HSE06+BSE run on triclinic NaSeO4 (space group #2), in the NaSO4 lattice finished: ground-state direct-exciton binding energy = 2.908 eV, photon energy of the first optically allowed exciton resonance = 4.535 eV, strong-absorption onset (α = 10 μm⁻¹) = 4.743 eV, reflectance at 589 nm = 7.272 %, RI at 589 nm = 1.738
G0W0+BSE run on trigonal magnesium carbonate (MgCO3) (space group #150), ε_[0001] = +1%, uniaxial finished: ground-state direct-exciton binding energy = 3.078 eV, photon energy of the first optically allowed exciton resonance = 7.163 eV, real part of the complex refractive index at 589 nm with excitonic effects = 1.646 [experiment: unstrained MgCO3 (trigonal): refractive index 1.7 (at 589 nm, higher of two listed values)]
HSE06+BSE run on KNaC2 (space group Pmmn) finished: ground-state direct-exciton binding energy = 1.835 eV, photon energy of the first optically allowed exciton resonance = 4.277 eV, real part of the complex refractive index at 589 nm with excitonic effects = 1.809
HSE06+BSE run on monoclinic CsCdInBr2Cl4 (space group #5) finished: ground-state direct-exciton binding energy = 1.333 eV, photon energy of the first optically allowed exciton resonance = 3.459 eV, real part of the complex refractive index at 589 nm with excitonic effects = 1.891
G0W0+BSE run on hexagonal delafossite YCuO2 finished: ground-state direct-exciton binding energy = 1.048 eV, photon energy of the first optically allowed exciton resonance = 3.699 eV, real part of the complex refractive index at 589 nm with excitonic effects = 2.283
HSE06+BSE run on rhombohedral cesium hydrosulfide (CsHS) (space group #160) finished: ground-state direct-exciton binding energy = 0.887 eV, photon energy of the first optically allowed exciton resonance = 3.347 eV, real part of the complex refractive index at 589 nm with excitonic effects = 1.896
HSE06+BSE run on tetragonal potassium metagallate (KGaO2) (space group #122) finished: ground-state direct-exciton binding energy = 0.556 eV, photon energy of the first optically allowed exciton resonance = 4.290 eV, real part of the complex refractive index at 589 nm with excitonic effects = 1.842
HSE06+BSE run on orthorhombic silver gold sulfide (Ag3AuS2) (space group #72), (010) surface, 6.3 Å slab finished: ground-state direct-exciton binding energy = 0.906 eV, photon energy of the first optically allowed exciton resonance = 2.152 eV
HSE06+BSE run on trigonal RaSb2O6 (space group #162) finished: ground-state direct-exciton binding energy = 0.646 eV, photon energy of the first optically allowed exciton resonance = 4.157 eV, real part of the complex refractive index at 589 nm with excitonic effects = 1.869
HSE06+BSE run on rhombohedral barium lanthanum tantalum oxide (Ba2LaTaO6) (space group #148) (remark: doubtful) finished: ground-state direct-exciton binding energy = 0.843 eV, photon energy of the first optically allowed exciton resonance = 4.677 eV, real part of the complex refractive index at 589 nm with excitonic effects = 2.129
HSE06+BSE run on rhombohedral LaYLuAlO6 (space group #146) (remark: doubtful) finished: ground-state direct-exciton binding energy = 0.602 eV, photon energy of the first optically allowed exciton resonance = 5.571 eV, real part of the complex refractive index at 589 nm with excitonic effects = 2.104
HSE06+BSE run on trigonal Gd2CN2O2 (space group #164), under biaxial strain of +1.5% in the (0001) plane, other dimensions fixed (remark: doubtful) finished: ground-state direct-exciton binding energy = 0.700 eV, real part of the complex refractive index at 589 nm with excitonic effects = 2.045
HSE06+BSE run on CdSiF6 (space group R-3), -1% biaxial strain in the (10-10) plane finished: ground-state direct-exciton binding energy = 1.649 eV, photon energy of the first optically allowed exciton resonance = 6.395 eV, real part of the complex refractive index at 589 nm with excitonic effects = 1.471
HSE06+BSE run on tetragonal potassium sodium lanthanum fluoride (K2NaLaF6) (space group #124) (remark: doubtful) finished: ground-state direct-exciton binding energy = 1.656 eV, photon energy of the first optically allowed exciton resonance = 5.109 eV, real part of the complex refractive index at 589 nm with excitonic effects = 1.478
HSE06+BSE run on tetragonal zirconium tin oxide (ZrSnO4) (space group #119), (001)-plane biaxial strain: +2.4% finished: ground-state direct-exciton binding energy = 0.437 eV, photon energy of the first optically allowed exciton resonance = 4.582 eV, real part of the complex refractive index at 589 nm with excitonic effects = 2.100
HSE06+BSE run on InPS4 (space group I-4), +0.5% uniaxial strain along [001] finished: ground-state direct-exciton binding energy = 0.384 eV, real part of the complex refractive index at 589 nm with excitonic effects = 2.578 [experiment: unstrained InPS4 (I-4): refractive index 2.3963 (at 546 nm, in the basal plane)]
HSE06+BSE run on M'-yttrium tantalate finished: ground-state direct-exciton binding energy = 1.141 eV, photon energy of the first optically allowed exciton resonance = 5.450 eV, real part of the complex refractive index at 589 nm with excitonic effects = 2.187
G0W0+BSE run on rhombohedral barium magnesium bismuth oxide (BaMg2Bi2O8) (space group #148) finished: ground-state direct-exciton binding energy = 0.660 eV, photon energy of the first optically allowed exciton resonance = 2.625 eV, real part of the complex refractive index at 589 nm with excitonic effects = 2.165
HSE06+BSE run on monoclinic CaTiGe2O7 (space group #5) finished: ground-state direct-exciton binding energy = 1.179 eV, photon energy of the first optically allowed exciton resonance = 3.950 eV, real part of the complex refractive index at 589 nm with excitonic effects = 2.100
HSE06+BSE run on monoclinic C2H4O2SSe (space group #7), uniaxial ε_[010] = -3%, ε_⊥ = 0 finished: ground-state direct-exciton binding energy = 1.881 eV, real part of the complex refractive index at 589 nm with excitonic effects = 1.897
G0W0+BSE run on orthorhombic hafnium oxide (HfO2) (space group #31) (remark: doubtful: the k-points may have missed a band edge, or a crossing of bands) finished: ground-state direct-exciton binding energy = 0.637 eV